Within r²SCAN, tetragonal PdPt2Al2 in P4/mbm, tetragonal is found to have a Pd-site Vzz of 2.51 ×10²¹ V/m², a (Vxx − Vyy)/Vzz at the Pd site of 0.00, a modulus of the palladium nuclear quadrupole coupling e²Qq/h of 40.1 MHz, a highest Pd NQR frequency of 12.0 MHz, an Al-site Vzz of -2.45 ×10²¹ V/m² and a (Vxx − Vyy)/Vzz at the Al site of 0.70.
Within r²SCAN, orthorhombic Hf2ZrCo in Cmcm, orthorhombic is found to have a Hf-site Vzz of -4.91 ×10²¹ V/m², a (Vxx − Vyy)/Vzz at the Hf site of 0.35, a modulus of the hafnium nuclear quadrupole coupling e²Qq/h of 400 MHz, a highest Hf NQR frequency of 84.7 MHz, a Zr-site Vzz of 4.37 ×10²¹ V/m² and a (Vxx − Vyy)/Vzz at the Zr site of 0.11.
Within r²SCAN, NbP2 in C2/m is found to have a Nb-site Vzz of -5.03 ×10²¹ V/m², a (Vxx − Vyy)/Vzz at the Nb site of 0.74, a modulus of the niobium nuclear quadrupole coupling e²Qq/h of 38.9 MHz and a highest Nb NQR frequency of 6.19 MHz.
Ba6BiP3 in P21/m was studied in r2SCAN+rVV10, where its Bi-site Vzz equals -9.92 ×10²¹ V/m², its (Vxx − Vyy)/Vzz at the Bi site equals 0.08, its modulus of the bismuth nuclear quadrupole coupling e²Qq/h equals 101 MHz and its highest Bi NQR frequency equals 16.9 MHz.
monoclinic palladium(II) bromide in C2/c, monoclinic was studied in r2SCAN+rVV10, where its Br-site Vzz equals -41.6 ×10²¹ V/m², its (Vxx − Vyy)/Vzz at the Br site equals 0.07, its modulus of the bromine nuclear quadrupole coupling e²Qq/h equals 310 MHz and its highest Br NQR frequency equals 155 MHz.
Within r²SCAN, Zr2(PO4)2(SeO4) in Cc is found to have a Se-site Vzz of 2.45 ×10²¹ V/m² and a (Vxx − Vyy)/Vzz at the Se site of 0.86.
Within r²SCAN, monoclinic Ba6Pt3Sb in P21/m, monoclinic is found to have a Sb-site Vzz of -5.99 ×10²¹ V/m², a (Vxx − Vyy)/Vzz at the Sb site of 0.47, a modulus of the antimony nuclear quadrupole coupling e²Qq/h of 78.7 MHz and a highest Sb NQR frequency of 22.7 MHz.
Within r²SCAN, Ba3WO5Cl2 in Cmcm is found to have a W-site Vzz of 38.6 ×10²¹ V/m² and a (Vxx − Vyy)/Vzz at the W site of 0.04.
Ca2Ag2Al in Immm was studied in r²SCAN, where its Ca-site Vzz equals -0.89 ×10²¹ V/m², its (Vxx − Vyy)/Vzz at the Ca site equals 0.92, its modulus of the calcium nuclear quadrupole coupling e²Qq/h equals 0.881 MHz, its highest Ca NQR frequency equals 0.172 MHz, its Ag-site Vzz equals 12.7 ×10²¹ V/m² and its (Vxx − Vyy)/Vzz at the Ag site equals 0.23.
Within r²SCAN, rhombohedral Li2ZrTeO6 in R3, rhombohedral is found to have a Zr-site Vzz of -1.31 ×10²¹ V/m², a (Vxx − Vyy)/Vzz at the Zr site of 0.00, a modulus of the zirconium nuclear quadrupole coupling e²Qq/h of 5.56 MHz, a highest Zr NQR frequency of 1.67 MHz, a Te-site Vzz of -0.60 ×10²¹ V/m² and a (Vxx − Vyy)/Vzz at the Te site of 0.00.
Within r2SCAN+rVV10, orthorhombic Cs2SnSb in Pmc21, orthorhombic is found to have a Sn-site Vzz of -12.0 ×10²¹ V/m² and a (Vxx − Vyy)/Vzz at the Sn site of 0.83.
Within r2SCAN+U, trigonal AcNiReO6 in P312, trigonal is found to have a Ni-site Vzz of 0.136 ×10²¹ V/m², a (Vxx − Vyy)/Vzz at the Ni site of 0.00, a modulus of the nickel nuclear quadrupole coupling e²Qq/h of 0.531 MHz, a highest Ni NQR frequency of 0.266 MHz, an Ac-site Vzz of -9.49 ×10²¹ V/m² and a (Vxx − Vyy)/Vzz at the Ac site of 0.00.